compound  space group  theory  result
Hf2ZrN4  Cmcm  r2SCAN  unit cell volume (28 atoms) 335.4 Å³; volume per atom 11.98 Å³
SnZn2As3  Cc  MACE-MPA-0 (machine-learned potential)  unit cell volume 611.0 Å³; number of formula units Z 4
Sn2MgPbTe4  Cmmm  TM  unit cell volume (16 atoms) 484.4 Å³
c-boron nitride  -  CHGNet 0.3.0 (machine-learned potential)  unit cell volume (8 atoms) 47.53 Å³
ZnMgBaS3  Pmn21  r2SCAN  unit cell volume (12 atoms) 306.4 Å³
ScNbO4 (scandium niobate)  P-4m2  PBEsol  unit cell volume 62.53 Å³; number of atoms in the cell 6
HfZrPb4  P-1  r2SCAN  unit cell volume (12 atoms) 302.8 Å³; volume per atom 25.23 Å³
UAuAcO6  I-4  r2SCAN+rVV10  unit cell volume (Z = 2) 295.6 Å³; volume per atom 16.42 Å³